First-principles data

r2SCAN+rVV10 gives double perovskite strontium yttrium tantalate an enthalpy of formation of -3.53 eV per atom.
DFT-HSE06 gives the (010) surface plane of BaSi<sub>6</sub>N<sub>8</sub> (space group Imm2, no. 44) (outermost layer 2 N, subsurface N, from the bulk band edges) a surface IP of 6.62 eV.
PET-MAD-S 1.6 (machine-learned potential) gives HfZrNbN<sub>3</sub> (space group P-6m2, no. 187) a lowest zone-center optical phonon frequency (negative if imaginary) of 73.51 cm^-1.
DD-RSH-CAM predicts that ScSbSe<sub>3</sub> (space group P2<sub>1</sub>/m, no. 11) (+1% [100] uniaxial strain) has a calculated minimum direct band gap of 1.557 eV.